Calculated properties

* monoclinic As5Te7I (No. 8), positive charge carriers (holes): HSE06 + SOC (PF/τ)_max (300 K) 11 ×10¹⁰ W/(m K² s), (PF/τ)_max (600 K) 17 ×10¹⁰ W/(m K² s), (PF/τ)_max (900 K) 22 ×10¹⁰ W/(m K² s)
* monoclinic Ga6Sb3SeS2 (No. 12): HISS calculated bandgap 0.00 eV
* Cd5Se3Te2 (R3m), +1.5% uniaxial strain along [0001]: r2SCAN lowest optical-branch frequency at the BZ center (negative for an imaginary mode) 21.48 cm-1
* tetragonal AlAuLaSi2 (No. 107): r2SCAN room-temperature resistivity 26.9 μΩ-cm